Computed values

According to r2SCAN, Ca1 La3 Ni1 (space group #12) has a magnetic moment of 0.03 μB per atom. At the r2SCAN+U level, Cs2RbMn2F7 (space group I4/mmm) shows a magnetic moment of 0.00 μB per atom. According to r2SCAN, Bi1 Eu2 O6 V1 (space group #36) has a magnetic moment of 1.40 μB per atom. At the r2SCAN+rVV10 level, Cd3 In4 Se9 (space group #5) shows a magnetic moment of 0.00 μB per atom. At the HSE06 level, Mg1 O3 V1 (space group #63) (+0.8% biaxial strain in the (100) plane) shows a magnetic moment of 0.20 μB per atom. According to r2SCAN, Ti4Os3 (space group R-3) has a magnetic moment of 0.00 μB per atom. According to r2SCAN+rVV10, VSb3C8N8H20F24 (space group #1) has a magnetic moment of 0.00 μB per atom. According to r2SCAN+U, Mg1 Nb4 O12 V1 (space group #1) has a magnetic moment of 0.00 μB per atom. At the r2SCAN level, Sc2Co5B4 (space group Fmmm) shows a magnetic moment of 0.00 μB per atom. At the r2SCAN+rVV10 level, Bi1 Mg3 Pd4 (space group #229) shows a magnetic moment of 0.00 μB per atom. At the LDA level, Bi2 Fe1 Ir1 O8 (space group #65) shows a magnetic moment of 0.36 μB per atom. At the r2SCAN level, Ag14Sb12O37 (space group Imm2) (remark: the magnetic order is undecided) shows a magnetic moment of 0.01 μB per atom. According to r2SCAN, Al1 O4 P1 (space group #8) has a magnetic moment of 0.00 μB per atom. According to r2SCAN+rVV10, Cs2 I6 Ta1 (space group #225) has a magnetic moment of 0.11 μB per atom. At the r2SCAN+rVV10 level, La3GaO (space group Pm-3m) shows a magnetic moment of 0.00 μB per atom. At the vdW-DF-cx level, As1 Te1 Zr1 (space group #71) shows a magnetic moment of 0.00 μB per atom. At the HSE06+D3 level, O3 Pb2 Sr1 (space group #62) shows a magnetic moment of 0.00 μB per atom. According to vdW-DF-cx, Bi1 In1 S2 Se1 (space group #11) has a magnetic moment of 0.00 μB per atom. According to r2SCAN+rVV10, Ag1 Au1 Be1 O4 (space group #67) has a magnetic moment of 0.00 μB per atom. At the r2SCAN level, B1 Co1 Mo1 (space group #62) shows a magnetic moment of 0.00 μB per atom. According to HSE06, Ge1 O8 Zr3 (space group #121) has a magnetic moment of 0.00 μB per atom. According to r2SCAN+rVV10, C12H8MnN10 (space group #2) has a magnetic moment of 0.00 μB per atom. According to r2SCAN, a Ge2 Mn1 Ni1 Sr1(100) slab (space group #119) (6.2 Å film) has a magnetic moment of 0.75 μB per atom. According to HSE06, La2 O4 Zn1 (space group #62) has a magnetic moment of 0.00 μB per atom.